crystal; space group; system; functional; remark; result
AlB3As4; R3m, No. 160; +3% uniaxial strain parallel to [1-100]; SCAN; -; calculated E_gap 0.2 eV
ScGaS3; Pnma, No. 62; evaluated at temperature T = 600 K; r2SCAN; -; "frequency at which the normalised accumulated lattice thermal conductivity for 100 nm crystallites reaches 50% 60 cm-1; frequency at which the normalised accumulated lattice thermal conductivity for 100 nm crystallites reaches 90% 143 cm-1"
MgCd3S4; P-43m, No. 215; (001) biaxial strain, ε = -1.6%; HSE06; -; volume 24 Å³ per atom
amorphous Al0.73Ti0.22La0.05O1.61; -; -; r2SCAN; a learned potential made the glass; static k value 12.521
Nb4InC2As; P-6m2; -; r2SCAN; -; "electric field gradient (EFG) V_zz at indium nuclei -21.9 ×10²¹ V/m²; EFG asymmetry parameter η at the In site 0.00; abs(C_Q) for In 409 MHz; maximum indium nuclear quadrupole resonance (NQR) frequency 68.2 MHz; electric field gradient (EFG) V_zz at carbon nuclei 0.19 ×10²¹ V/m²; EFG asymmetry parameter η at the C site 0.00"
hexalithium uranate (Li6UO6); R-3m, No. 166; (0001) biaxial strain, ε = +2%; r2SCAN; -; static dielectric constant 7
double perovskite Na2LiAlH6; -; -; r2SCAN; -; energy separation between the two highest valence bands 2.29 eV
Ta8Cd; I4/mmm; -; PBEsol; -; volume 18 Å³ per atom
Ca2SnSe3; P-3m1, No. 164; -; r2SCAN; -; calculated E_gap 1.7 eV
Ba2HfSe4; I4/mmm, No. 139; +1.5% equibiaxial strain in (001), other strain components zero; PBEsol; -; min. optical phonon freq. at Γ (imag. as negative) -25.39 cm-1
CoAgPtNiAl4; Pmmm, No. 47; -; vdW-DF-C09; doubtful: it includes the strain energy of another functional's geometry; E_f -0.6 eV atom⁻¹
Mg6GaAl2; C2/c, No. 15; -; r2SCAN; -; "450 nm reflectance 85 %; 550 nm reflectance 85 %; 633 nm reflectance 84 %; 650 nm reflectance 84 %"
Rb2HfGe3O9; P63/m; -; r2SCAN; -; "DOS effective mass m_d* of the conduction band 0.45 mₑ; conduction-band effective DOS at 300 K 7.5e+18 per cm³; energy separation to the next conduction band 1.31 eV; hole effective mass m_p* 6.0 mₑ; hole density-of-states effective mass 11 mₑ; effective density of states for holes at T = 300 K 9.4e+20 per cm³"
W2Co21B6; Fm-3m, No. 225; -; r2SCAN; -; "local magnetic moment on W -0.13 μB; local magnetic moment on B -0.07 μB"
Ba3Ag2In9; Immm, No. 71; -; r2SCAN; -; "second-order elastic constant C44 32.3 GPa; second-order elastic constant C55 20.4 GPa; second-order elastic constant C66 37.2 GPa"
Mg3RhSn; Cmcm; -; r2SCAN; -; calculated E_gap 0.0 eV
NaVTeO5; P21/c; -; r²SCAN shifted to the HSE06 gap; -; "refractive index along the c axis at 589 nm 2.06; refractive index at 589 nm for light polarized along b 2.06; refractive index along a* (λ = 589 nm) 2.14"
Ca2LaNi8Pt; R-3m, No. 166; -; r2SCAN; -; "DOS at E_F with SOC 0.62 per eV per atom; E_coh (SOC) 4.46 eV atom⁻¹"
NaLiAc2Te4; P2/m, No. 10; -; r²SCAN+rVV10; -; conduction-band effective mass 0.45 mₑ
CaPd2AsP; I4/mmm, No. 139; -; r2SCAN; -; density 6.61 g cm⁻³
Y3Mg4Pt4; Immm; -; r2SCAN; -; "ω_p 3.66 eV; rms Fermi velocity ⟨v_F²⟩^(1/2) 4.80 ×10⁵ m/s; resistivity–mean free path product (ρλ) 19.0 ×10⁻¹⁶ Ω m²; minimum plasma frequency 3.39 eV; largest intraband plasma frequency 3.96 eV; product of resistivity and electron mean free path along the most favourable axis 16.5 ×10⁻¹⁶ Ω m²"
Rb3PuO4(OH)2·3H2O; C2/c, No. 15; -; r²SCAN+U; -; "energy above the convex hull 0.0 meV/atom; density 4.17 g cm⁻³"
Sb2AsS2; C2/m; interstitial H; r²SCAN+rVV10 with HSE06 band edges; -; "donor level (0/+) above E_v 0.64 eV; donor ionization energy (0/+) 0.00 eV"
Fe3MoO6; P-1, No. 2; -; r²SCAN+U; -; bulk modulus K 210 GPa
Co4Ni5; I4/m, No. 87; -; r2SCAN; -; "shortest Co–Co bond length 2.40 Å; shortest Ni–Ni bond length 2.42 Å"
CaGa4S7; Pmn2_1, No. 31; -; r2SCAN; -; "spontaneous polarization 33.5 μC cm⁻²; upper limit of the energy barrier to polarisation reversal 102 meV/atom; upper bound on the polar well depth 102 meV/atom; upper bound on the ideal switching field 53.5 MV/cm; excess energy of the non-polar reference phase over the polar crystal 102 meV/atom"
F-43m GaN(110) on P41212 TeO2(101); -; -; r²SCAN+rVV10; -; "W_sep 1.11 J m-2; minimum interfacial distance 1.91 Å; interface dipole Δ 0.59 eV"
Bi4Ge3O12; I-43d; Bi 4f core level, reference: bismuth, in space group 166; r2SCAN; -; "core-level-to-VBM binding energy difference 157.17 eV; XPS binding energy shift 0.17 eV; core-level shift excluding final-state screening -1.35 eV; screening correction to the initial-state core-level shift 1.52 eV"
vanadium diselenide (VSe2); R3m, No. 160; -; r²SCAN+rVV10; -; "DOS effective mass m_d* of the conduction band 5.2 mₑ; conduction-band effective DOS at 300 K 3e+20 per cm³; gap to the next-higher conduction band in the same spin channel 0.30 eV; hole effective mass m_p* 1.7 mₑ; hole density-of-states effective mass 1.8 mₑ; effective density of states for holes at T = 300 K 6e+19 per cm³"
CuInSSe; I212121; -2.25% uniaxial strain along [001], other dimensions held; PBEsol; without LO-TO splitting; highest-frequency Γ mode without LO–TO splitting 309 cm-1
Pb2Sn2SeTe3; R3m, No. 160; -; MACE-MPA-0 (machine-learned potential); -; volume 33 Å³ per atom
SrMgPdGe2; I-4m2, No. 119; shear strain of +4.5% between the [100] and [001] directions; PBEsol; -; calculated E_gap 0.0 eV